Computed values

Within PBE, monoclinic Bi4Er9Ho3Mn2 (Pm) is found to have a volume of the conventional unit cell (Z = 1) of 500.9 Å³.
Within r2SCAN, orthorhombic LaMnNi2 (Cmcm) is found to have a unit cell volume (16 atoms) of 290.4 Å³.
monoclinic CoF3 (C2/m) was studied in r²SCAN+U, where its volume of the unit cell (Z = 8) equals 405.8 Å³.
tetragonal Ba4Ca3Sb4Sc (I-42m) was studied in vdW-DF3-opt1, where its cell volume (Z = 2) equals 828.0 Å³.
Within PET-OMat-S (machine-learned potential), monoclinic O4TiZr (P2/c) is found to have a volume of the conventional unit cell of 157.9 Å³, a number of atoms in the cell of 12 and a volume per atom of 13.16 Å³.
monoclinic O6Sr5Zn (C2/m) was studied in r²SCAN+D3(BJ)-ATM, where its cell volume equals 381.2 Å³ and its number of formula units Z equals 2.
orthorhombic As6B5Ga (Pmm2) was studied in PBEsol, where its unit cell volume (12 atoms) equals 179.3 Å³.
Within r²SCAN+rVV10, tetragonal Cl4HgSr (I4_1/a) is found to have a cell volume (Z = 4) of 650.4 Å³.
orthorhombic CRb (Immm) was studied in r2SCAN, where its unit cell volume equals 243.4 Å³ and its number of atoms in the cell equals 8.
Within r2SCAN, trigonal CaIrO6Ti (P-31c) is found to have a unit cell volume of 227.3 Å³ and a number of atoms in the cell of 18.
Within OFR2, cubic AlCuMgPt (F-43m) is found to have a unit-cell volume (16 atoms) of 227.0 Å³.
Ni2Al (I4/mmm) was studied in SOGGA11, where its unit-cell volume (6 atoms) equals 74.13 Å³.